Calculations on Co15IrPt56 (No. 162) with r²SCAN yield a volume of the unit cell of 1053 Å³, a number of atoms in the cell of 72 and a volume per atom of 14.62 Å³.
Calculations on A15-type V3Ge with r²SCAN yield a unit-cell volume (Z = 2) of 106.2 Å³.
Calculations on As3Te4 (C2/m) with r2SCAN+D3(BJ) yield a unit cell volume (Z = 2) of 391.0 Å³.
With GGA-PBEsol, we obtain for PbSnTe2 (R-3m) a unit cell volume (hexagonal axes, Z = 6) of 774.3 Å³.